Computed values

Crystal & Space group & Theory & Mean distance from Te to its 6 nearest neighbours [Å] & Mean distance from Se to its 6 nearest neighbours [Å] \\
\hline
Pb$_2$Se$_3$Sn$_4$Te$_3$ & C2/m & DFT (r2SCAN) & 3.182 & 3.081 \\